First-principles data

formula	symmetry	method	electron effective mass m* [m_e]
Li4TcH5	I4/m	DFT-r2SCAN	0.85